* Ni$_3$Si (I4/mmm, no. 139): DFT-r2SCAN E$_{hull}$ 50 meV atom⁻¹, cohesive energy (E$_{coh}$) 5.04 eV per atom, density of states at the Fermi energy 1.03 per eV per atom, band-structure Sommerfeld coefficient γ$_{band}$ 9.68 mJ/(mol K²), calculated density 8.11 g cm⁻³; vs experiment: Ni3Si (Pm-3m): density = 7.857 g/cm³ (X-ray)
* Y3AuGe3 (C2/m): DFT-r2SCAN E$_{hull}$ 31 meV atom⁻¹, cohesive energy (E$_{coh}$) 4.84 eV per atom, density of states at the Fermi energy 0.30 per eV per atom, band-structure Sommerfeld coefficient γ$_{band}$ 5.04 mJ/(mol K²), calculated density 7.41 g cm⁻³, formation energy per atom including spin-orbit coupling -0.931 eV per atom
* La$_2$Ir$_4$Sn$_3$Sb (P$\bar{4}$m2, no. 115): DFT-r2SCAN E$_{hull}$ 8 meV atom⁻¹, cohesive energy (E$_{coh}$) 5.57 eV per atom, density of states at the Fermi energy 0.38 per eV per atom, band-structure Sommerfeld coefficient γ$_{band}$ 9.0 mJ/(mol K²), calculated density 11.54 g cm⁻³, formation energy per atom including spin-orbit coupling -0.683 eV per atom
* Sr$_6$Ag$_3$N (P2$_1$/c, no. 14): DFT-r2SCAN E$_{hull}$ 67 meV atom⁻¹, cohesive energy (E$_{coh}$) 2.73 eV per atom, density of states at the Fermi energy 0.47 per eV per atom, band-structure Sommerfeld coefficient γ$_{band}$ 11.0 mJ/(mol K²), calculated density 4.35 g cm⁻³
* LaAlSn (P3m1, no. 156): DFT-r2SCAN E$_{hull}$ 0.0 meV atom⁻¹, cohesive energy (E$_{coh}$) 4.28 eV per atom, density of states at the Fermi energy 0.09 per eV per atom, band-structure Sommerfeld coefficient γ$_{band}$ 0.66 mJ/(mol K²), calculated density 5.79 g cm⁻³, formation energy per atom including spin-orbit coupling -0.690 eV per atom
* Y6AgZn3 (P21/m): DFT-r2SCAN E$_{hull}$ 65 meV atom⁻¹, cohesive energy (E$_{coh}$) 3.44 eV per atom, density of states at the Fermi energy 0.78 per eV per atom, band-structure Sommerfeld coefficient γ$_{band}$ 18.5 mJ/(mol K²), calculated density 5.53 g cm⁻³
* CaPtGa$_3$ (I4mm, no. 107): DFT-r2SCAN E$_{hull}$ 27 meV atom⁻¹, cohesive energy (E$_{coh}$) 3.98 eV per atom, density of states at the Fermi energy 0.37 per eV per atom, band-structure Sommerfeld coefficient γ$_{band}$ 4.30 mJ/(mol K²), calculated density 7.64 g cm⁻³, formation energy per atom including spin-orbit coupling -0.713 eV per atom
* Hf3Fe2Co (P4/mmm): DFT-r2SCAN E$_{hull}$ 46 meV atom⁻¹, cohesive energy (E$_{coh}$) 5.74 eV per atom, density of states at the Fermi energy 0.44 per eV per atom, band-structure Sommerfeld coefficient γ$_{band}$ 6.24 mJ/(mol K²), calculated density 12.53 g cm⁻³, formation energy per atom including spin-orbit coupling -0.231 eV per atom